- Ru3Rh [P6_3/mmc]: DFT (r2SCAN) shear modulus 179 GPa, Young's modulus 455 GPa, Poisson ratio 0.27, density 12.5 g/cm³, hydrostatic bulk modulus 327 GPa, universal anisotropy index 0.11
- SrNbV2O8 [P-3m1]: DFT (r2SCAN) mean field temperature 334 K, Curie Weiss temperature 321 K
- SrO2 [I4/mmm]: rVV10 calculated band gap 2.74 eV
- SrPb2SnTe4 [P4/mmm]: DFT (r2SCAN) formation energy -0.81 eV per atom
- LiScIn2Cl6 [Fm-3m]: r²SCAN+rVV10 volume 24.4 Å³ per atom
- MnPt5Au2 [I4/mmm]: DFT (r2SCAN) sizes of spin moments (with spin-orbit coupling, Mn) 4.06 μB, net spin moment (with spin-orbit coupling) 5.21 μB per formula unit
- Ta2Nb2CN [P3m1], +2% biaxial strain in the (0001) plane, other dimensions held: PET-MAD-S 1.6 (machine-learned potential) lowest optical phonon at the zone centre (negative if imaginary) 44.61 cm⁻¹
- Sr2MgAg4Ge3 [P-4m2]: DFT (r2SCAN) resistivity times mean free path along worst axis 22.3 ×10⁻¹⁶ Ω m²
- Mn3Ga2Al2, (100) film, about 8 Å thick (on the ordered crystal's own axes), with Sn for the outermost Al: HISS (remark: doubtful) work function 4.63 eV
- zeta′-Au5Sn: DFT (r2SCAN) formation energy -0.01 eV per atom [experiment: formation enthalpy = -34.8 kJ/mol (ζ′, hcp)]
- Na2Mg2P3O9N [P2_13], T/K = 300: DFT (r2SCAN) frequency below which heat is carried in 100 nm grains (50%) 56 cm-1, frequency below which heat is carried in 100 nm grains (90%) 159 cm-1
- C15H11ClO2 [P-1]: r²SCAN+rVV10 shifted to the HSE06 gap onset of direct absorption at 1 per μm 3.75 eV, calculated onset above band gap 0.09 eV, onset of direct absorption at 10 per μm 4.00 eV, direct absorption at 589 nm 0.00 per μm, efficiency of an ideal solar cell 0.5 μm thick by direct absorption 0.4 %
- Zr3MnIr2 [Cmmm]: DFT (r2SCAN) magnetisation 0.27 T, spin polarisation at Fermi level -5 %
- CaMg2Zn10 [Fmmm]: DFT (r2SCAN) plasma frequency 5.77 eV, rms Fermi velocity 8.35 ×10⁵ m/s, resistivity times mean free path 13.2 ×10⁻¹⁶ Ω m², lowest plasma frequency 5.23 eV, highest plasma frequency 6.42 eV, resistivity times mean free path along best axis 11.9 ×10⁻¹⁶ Ω m²
- TaTe4 [P4/mcc], (100) surface, ending in Te over Te and Ta: r²SCAN+rVV10 outer atoms move out from slab middle (Te) -0.03 Å
- Sr2CrNpO6 [P-1]: r²SCAN+U volume 13.4 Å³ per atom
- Cs2PtH4 [P4_2/mnm]: DFT (r2SCAN) nearest neighbours (Pt–H) 1.65 Å, nearest neighbours (Cs–H) 3.15 Å
- ordered MoSe0.75Te1.25 [Pm], neutral Te-site vacancy (site 5 of 5), 24-atom supercell: rev-vdW-DF2 calculated widest gap near the Fermi level 0.206 eV, calculated gap between filled and empty levels 0.206 eV
- Ba(ClO3)2·H2O [C2/c]: DFT (r2SCAN) rms displacement along one axis at 0 K (Ba) 0.041 Å, rms displacement along one axis at 0 K (H) 0.158 Å, rms displacement along one axis at 0 K (Cl) 0.051 Å, rms displacement along one axis at 0 K (O) 0.076 Å
- 2H-cesium nickel fluoride: r²SCAN+U Curie Weiss temperature 23 K [experiment: Curie-Weiss temperature = 17 K (fit 46-300 K with Van Vleck term, isotropic, Curie-Faraday susceptibility)]
- Mo3SeCl7 [P3m1]: r²SCAN+U+rVV10 calculated layer band gap 3.17 eV, calculated layer least direct gap 3.20 eV
- SrAgBiSe3 [P2_1/m]: r²SCAN and r²SCAN+rVV10 highest polar longitudinal frequency 184 cm-1
- SnGe5 [Cm]: DFT-LDA calculated widest gap near the Fermi level 0.207 eV, calculated gap between filled and empty levels 0.207 eV
- Sc2AgIn [P4/mmm], at 1 GPa: PET-OMAD-S (machine-learned potential) lowest optical phonon at the zone centre (negative if imaginary) 94.08 cm⁻¹
- Sr3Te2S [I4/mmm], F substitutional on S, in the growth environment that most promotes this defect: r²SCAN+rVV10 with HSE06 band edges (remark: further charges may be stable) formation energy with Fermi level in mid gap -0.18 eV
- ordered ZrTe0.5S1.5 [C2/m]: r²SCAN+rVV10 mean on site force constant (Zr) 157 N/m, mean on site force constant (Te) 107 N/m, mean on site force constant (S) 122 N/m
- KCo2Cr3S8 [C2/m]: DFT (r2SCAN) mean electron effective mass 3.60 electron masses
- Ga2Te2S [Imm2], p-type conduction: r²SCAN+SOC Seebeck coefficient at 300 K (doping 1e+18 per cm³) 446 μV/K, Seebeck coefficient at 300 K (doping 1e+19 per cm³) 260 μV/K, Seebeck coefficient at 300 K (doping 1e+20 per cm³) 131 μV/K, Seebeck coefficient at 300 K (doping 1e+21 per cm³) 58 μV/K
- YGeF7 [P2_1/c]: DFT (r2SCAN) formation energy -3.49 eV per atom
- CrRuAs [P-62m]: DFT (r2SCAN) states at the Fermi level 0.50 per eV per atom
- Fe5B2 [Cmmm]: DFT (r2SCAN) states at the Fermi level per eV per atom of its element (Fe 3d) 0.36, states at the Fermi level per eV per atom of its element (B 2p) 0.17
- slaked lime (Ca(OH)2) [P2_1/c]: diffusion Monte Carlo on cohesion (with LDA's fixed nodes) cohesive energy by diffusion Monte Carlo 4.41 eV per atom [experiment: Ca(OH)2 (P-3m1): cohesive energy = 2097.9 kJ/mol (298 K, standard enthalpy of atomisation)]